Calculated properties

ScSbF6 (Imm2) by r2SCAN+rVV10 => total magnetic moment 0.00 μB/formula unit
InLuPt4Sc2 (No. 123) by r²SCAN => total magnetic moment 0.00 μB/formula unit
Bi2Ca2Sr (No. 36) by r2SCANh => total magnetic moment 0.00 μB/formula unit
BeHfO3 (No. 167) by PBE => total magnetic moment 0.00 μB/formula unit
CrFeGaMn (No. 216) by r²SCAN => total magnetic moment 0.03 μB/formula unit
Ge4LuMn2Ru2Sc (No. 21) by r²SCAN (remark: another spin order may be lower) => total magnetic moment 5.92 μB/formula unit
CuF5Fr2 (No. 123) by MS2 (remark: another spin order may be lower) => total magnetic moment 1.88 μB/formula unit
FeRu (No. 65) by LDA (remark: another spin order may be lower) => total magnetic moment 3.04 μB/formula unit
Au2LiSc (No. 225) by r2SCAN+rVV10 => total magnetic moment 0.00 μB/formula unit
AsLa3S3 (No. 198) by r²SCAN => total magnetic moment 0.00 μB/formula unit
Ge4O31SSn12 (No. 42) by HSE06 => total magnetic moment 0.00 μB/formula unit
Nb2SeO6 (Cmm2) by r2SCAN+rVV10 => total magnetic moment 0.00 μB/formula unit
B4C2Ni4ScZr (No. 99) by r²SCAN => total magnetic moment 0.00 μB/formula unit
F48Mo7Nb (No. 71) by HSE06+D3 (remark: the magnetic order is undecided) => total magnetic moment 1.00 μB/formula unit
L12 Ir3Ti (No. 221) by r²SCAN => total magnetic moment 0.00 μB/formula unit
ClI3Pt (No. 2) by r2SCAN+rVV10 => total magnetic moment 0.00 μB/formula unit